1. monoclinic Ba2V5O24P4 in Cm: r2SCAN+U opposite-spin valence band edge below the VBM 1.68 eV, fully spin-polarised energy range at the bottom of the conduction band 0.07 eV